With DFT (PBEsol), we obtain for IrRh2Pt in I4/mmm a conventional cell volume of 111.9 Å³, a number of formula units Z of 2 and a volume per atom of 13.99 Å³.

Calculations on KRhTe2 in R-3m with HSE06 hybrid DFT yield a volume of the conventional unit cell (hexagonal axes) of 335.7 Å³ and a number of atoms in the cell of 12.